{"formula": "yttrium gallium sulfide (YGaS3)", "sg": "Ama2, #40", "case": "V_{S} defect, on the 4b lattice site at 0.25, 0.07, 0.71", "xc": "r2SCAN+rVV10 with HSE06 band edges", "zero-phonon line (ZPL) for hole capture at q = 0 [eV]": 1.61, "Franck–Condon shift for hole capture at charge 0 [eV]": 1.30, "mean phonon energy ħω for hole capture at q = 0 [meV]": 18, "lower bound on the HR factor for hole capture at charge 0": 71.5, "classical barrier for nonradiative hole capture in charge state 0 [eV]": 0.02}
{"formula": "CdxZn1−xTe (x = 0.743)", "sg": "F-43m, #216", "case": "random solid solution", "xc": "HSE", "calculated energy band gap [eV]": 1.7}